Calculated properties

r2SCAN+rVV10 gives monoclinic GaSe in C2/m a total magnetic moment per atom of 0.0 Bohr magnetons per atom.
r2SCAN predicts that spinel AlV$_2$O$_4$ in Fd$\bar{3}$m has a total magnetic moment per atom of 0.0 Bohr magnetons per atom.
r2SCAN predicts that tetragonal YMnCuP$_2$ in I$\bar{4}$m2 (remark: not the ground state) has a total magnetic moment per atom of 0.6 Bohr magnetons per atom.
r2SCAN predicts that cubic Mg$_3$Mn$_2$Al$_{18}$ in Fd$\bar{3}$m has a total magnetic moment per atom of 0.2 Bohr magnetons per atom.
vdW-DF-C09 gives monoclinic Ca$_5$VO$_6$ in C2/m (+2% [010] uniaxial strain, lateral dimensions fixed) (remark: not the ground state) a total magnetic moment per atom of 0.2 Bohr magnetons per atom.
r2SCAN gives tetragonal Er$_2$MoO$_5$ in P4/m (remark: 4f moments left out) a total magnetic moment per atom of 0.0 Bohr magnetons per atom.
r2SCAN gives monoclinic Zn$_{15}$RuO$_{12}$S$_4$ in Cm (remark: the magnetic order is undecided) a total magnetic moment per atom of 0.1 Bohr magnetons per atom.
r2SCAN gives Rb2GdIrO6 in Fm-3m a total magnetic moment per atom of 0.0 Bohr magnetons per atom.
r2SCAN predicts that cubic Mg$_3$Pt$_3$Ge$_4$ in Im$\bar{3}$m has a total magnetic moment per atom of 0.0 Bohr magnetons per atom.
r2SCAN gives tetragonal Nb$_3$V$_2$Mn$_7$ in P4/mmm a total magnetic moment per atom of 0.0 Bohr magnetons per atom.
r2SCAN+rVV10 gives monoclinic Tl$_2$Mn$_3$Te$_6$ in C2/m a total magnetic moment per atom of 1.0 Bohr magnetons per atom.
HSE06 gives a (110)-cut slab of Fe$_4$PtNi (with a thickness of about 8 Å, orientation given in the ordered crystal's own axes) a total magnetic moment per atom of 2.3 Bohr magnetons per atom.
r2SCAN gives Ti12IrIn3 in P4/mmm a total magnetic moment per atom of 0.9 Bohr magnetons per atom.
PBEsol+D3(BJ) predicts that tetragonal O in P4$_2$/mnm (remark: doubtful: it relaxed to a cell whose proportions differ from the given one's by over 8%) has a total magnetic moment per atom of 1.0 Bohr magnetons per atom.
r2SCAN gives SrAl2O4 in Fd-3m a total magnetic moment per atom of 0.0 Bohr magnetons per atom.
r2SCAN gives Cs4PuF10 in I4/m a total magnetic moment per atom of 0.1 Bohr magnetons per atom.
r2SCAN+U gives hexagonal CoFeSc$_2$GaO$_7$ in P6$_3$mc a total magnetic moment per atom of 0.0 Bohr magnetons per atom.
r2SCAN gives FrRuF6 in R-3 a total magnetic moment per atom of 0.4 Bohr magnetons per atom.
r2SCAN gives orthorhombic Zr$_3$MnSi$_2$ in Pnma a total magnetic moment per atom of 0.0 Bohr magnetons per atom.
r2SCAN predicts that orthorhombic NiPt$_3$Sn in Pnma has a total magnetic moment per atom of 0.2 Bohr magnetons per atom.
r2SCAN predicts that scheelite-type BaMoO$_4$ has a total magnetic moment per atom of 0.0 Bohr magnetons per atom.
r2SCAN+rVV10 gives 6R-TaSe$_2$ a total magnetic moment per atom of 0.1 Bohr magnetons per atom.
r2SCAN gives monoclinic Y$_4$Al$_2$P in C2/m a total magnetic moment per atom of 0.2 Bohr magnetons per atom.
r2SCAN+rVV10 gives monoclinic Dy$_3$NTe$_3$ in P2$_1$/c (remark: 4f moments left out) a total magnetic moment per atom of 0.0 Bohr magnetons per atom.